{"compound": "tetragonal Sr2Ca2SbAsO", "space_group": "I4mm, tetragonal", "method": "r2SCAN+rVV10", "energy above hull (E_hull) [meV/atom]": 8, "cohesive energy of the solid [eV/atom]": 4.39, "density ρ [g cm⁻³]": 4.29, "formation energy per atom including spin-orbit coupling [eV/atom]": -1.960}
{"compound": "tetragonal beryllium gallium aluminum selenide (BeGaAlSe4)", "space_group": "I-4, tetragonal", "method": "r²SCAN", "energy above hull (E_hull) [meV/atom]": 3, "cohesive energy of the solid [eV/atom]": 3.79, "density ρ [g cm⁻³]": 4.46}
{"compound": "orthorhombic iron tantalum oxide (FeTaO4)", "space_group": "Pbcn, orthorhombic", "method": "r2SCAN+U", "energy above hull (E_hull) [meV/atom]": 10, "density ρ [g cm⁻³]": 7.53, "formation energy per atom including spin-orbit coupling [eV/atom]": -2.579}
{"compound": "triclinic C16H10O2S", "space_group": "P-1, triclinic", "method": "r2SCAN+rVV10", "energy above hull (E_hull) [meV/atom]": 233, "cohesive energy of the solid [eV/atom]": 5.42, "density ρ [g cm⁻³]": 1.49}
{"compound": "Cs2NaVBr6", "space_group": "Fm-3m", "method": "r2SCAN+U+rVV10", "energy above hull (E_hull) [meV/atom]": 2, "density ρ [g cm⁻³]": 4.29}
{"compound": "rhombohedral magnesium cobalt manganese oxide (MgCoMn3O8)", "space_group": "R-3m, rhombohedral", "method": "r2SCAN+U", "energy above hull (E_hull) [meV/atom]": 51, "density ρ [g cm⁻³]": 4.38}
{"compound": "RaLaNiRuO6", "space_group": "I-4", "method": "r2SCAN+U", "energy above hull (E_hull) [meV/atom]": 44, "density ρ [g cm⁻³]": 8.00, "formation energy per atom including spin-orbit coupling [eV/atom]": -2.291}
{"compound": "ScFe2Ge2", "space_group": "Pbcm", "method": "r²SCAN", "energy above hull (E_hull) [meV/atom]": 42, "cohesive energy of the solid [eV/atom]": 4.59, "density ρ [g cm⁻³]": 6.92}
{"compound": "K2ZrTeS2", "space_group": "Cmcm", "method": "r2SCAN+rVV10", "energy above hull (E_hull) [meV/atom]": 0.0, "cohesive energy of the solid [eV/atom]": 4.33, "density ρ [g cm⁻³]": 3.26, "formation energy per atom including spin-orbit coupling [eV/atom]": -1.578}
{"compound": "monoclinic Rb2UO2F4", "space_group": "C2/m, monoclinic", "method": "r²SCAN", "energy above hull (E_hull) [meV/atom]": 0.0, "cohesive energy of the solid [eV/atom]": 5.14, "density ρ [g cm⁻³]": 5.27, "formation energy per atom including spin-orbit coupling [eV/atom]": -3.358}
{"compound": "triclinic C22H40N14S4", "space_group": "P-1, triclinic", "method": "r2SCAN+rVV10", "energy above hull (E_hull) [meV/atom]": 122, "cohesive energy of the solid [eV/atom]": 4.42, "density ρ [g cm⁻³]": 1.38}
{"compound": "triclinic barium mercury tin bromide (BaHgSn2Br8)", "space_group": "P-1, triclinic", "method": "r2SCAN+rVV10", "energy above hull (E_hull) [meV/atom]": 79, "cohesive energy of the solid [eV/atom]": 2.93, "density ρ [g cm⁻³]": 4.68, "formation energy per atom including spin-orbit coupling [eV/atom]": -1.104}